First-principles data

formula & symmetry & case & theory & remark & result \\
\hline
tetragonal Ge1 Mg1 N1 Sr2 & No. 123 & - & r2SCAN & - & energy above hull 132 meV/atom; cohesive energy 3.44 eV/atom; states at Fermi level 0.31 per eV per atom; unenhanced Sommerfeld coefficient 3.65 mJ/(mol K²); density 4.08 g/cm³ \\
tetragonal Ge1 Mg2 Rh5 Si2 & No. 127 & - & r2SCAN & - & energy above hull 20 meV/atom; cohesive energy 5.12 eV/atom; states at Fermi level 0.25 per eV per atom; unenhanced Sommerfeld coefficient 5.9 mJ/(mol K²); density 7.89 g/cm³ \\
TaVSi & Pnma & - & r2SCAN & - & energy above hull 0.0 meV/atom; cohesive energy 6.45 eV/atom; states at Fermi level 0.36 per eV per atom; unenhanced Sommerfeld coefficient 2.58 mJ/(mol K²); density 9.94 g/cm³; formation energy with spin-orbit coupling -0.683 eV/atom \\
Co4InSe8 & F-43m & - & r2SCAN & - & energy above hull 53 meV/atom; cohesive energy 3.55 eV/atom; states at Fermi level 0.74 per eV per atom; unenhanced Sommerfeld coefficient 22.8 mJ/(mol K²); density 6.09 g/cm³ \\
orthorhombic Ge5 Sn1 Te7 & No. 36 & - & r2SCAN+rVV10 & - & energy above hull 53 meV/atom; cohesive energy 3.23 eV/atom; states at Fermi level 0.53 per eV per atom; unenhanced Sommerfeld coefficient 16.1 mJ/(mol K²); density 6.30 g/cm³; formation energy with spin-orbit coupling -0.049 eV/atom \\
triclinic Cs1 H1 O7 S2 & No. 2 & - & r2SCAN & - & vibrational entropy (50 K) 48 J/(mol K); vibrational entropy (100 K) 101 J/(mol K); vibrational entropy (200 K) 180 J/(mol K); vibrational entropy (298 K) 241 J/(mol K); vibrational entropy (600 K) 378 J/(mol K); vibrational entropy (1000 K) 499 J/(mol K) \\
tetragonal Mn5 Nb1 V4 & No. 123 & (110) face, 4.1 Å film & PBEsol+DMFT & - & electronic heat capacity coefficient γ 96.30 mJ/(mol K²) \\
TiAu5 & P-62m & - & PBEsol+DMFT & - & electronic heat capacity coefficient γ 13.674 mJ/(mol K²) \\
rhombohedral As1 Ca2 Ni3 & No. 166 & +2.4% shear strain between [0001] and [11-20] & PBEsol+DMFT & - & electronic heat capacity coefficient γ 9.192 mJ/(mol K²) \\
cubic B1 Ni6 Sc2 & No. 225 & (111) face, 4.3 Å film & PBEsol+DMFT & - & electronic heat capacity coefficient γ 7.362 mJ/(mol K²) \\
cubic Al2 Dy3 Ni6 & No. 229 & - & r2SCAN & - & energy above hull 0.0 meV/atom; states at Fermi level 0.56 per eV per atom; unenhanced Sommerfeld coefficient 14.5 mJ/(mol K²); density 8.56 g/cm³ \\
Al$_{27.6}$Zr$_{4.7}$Ba$_{4.3}$Si$_{2.8}$O$_{60.6}$ glass & - & - & r2SCAN+rVV10 & a learned potential made the glass & vibrational entropy at 300 K 1.91 k_B per atom; zero-point energy 84.8 meV/atom \\